Computed values

Crystal & Symmetry & Theory & Result \\
\hline
Fe$_3$PtNi$_2$ & Pmma & SevenNet-0 (machine-learned potential) & conventional cell volume (Z = 2) 144.9 Å³ \\
HgGeO3 & R-3c & PBEsol & conventional cell volume (hexagonal axes) 322.7 Å³; number of formula units Z 6 \\
Hf$_2$TiB$_4$N & R$\bar{3}$m & r2SCAN & conventional cell volume (hexagonal axes) 235.9 Å³; number of formula units Z 3 \\
C15 NbCr2 & Fd-3m & MS-B86bl & conventional cell volume (24 atoms) 326.6 Å³; volume per atom 13.61 Å³ \\
La$_4$SbP$_2$Se & P2/m & r2SCAN+SOC & conventional cell volume (Z = 1) 238.5 Å³ \\
cubic perovskite cesium calcium fluoride & - & r2SCAN & conventional cell volume (5 atoms) 92.71 Å³ \\
MgZrPd2 & Fm-3m & rSCAN & conventional cell volume 276.5 Å³; number of formula units Z 4 \\
HfPtSi$_2$ & Pmn2$_1$ & AM05 & conventional cell volume 121.5 Å³; number of atoms in the cell 8; volume per atom 15.19 Å³ \\